First-principles data

Compound & Symmetry & Theory & √⟨u²⟩ per Cartesian component for Ca at 0 K [Å] & √⟨u²⟩ per Cartesian component for Ge at 0 K [Å] & √⟨u²⟩ per Cartesian component for O at 0 K [Å] \\
\hline
monoclinic calcium metagermanate & #15 & r2SCAN meta-GGA & 0.049 & 0.036 & 0.059 \\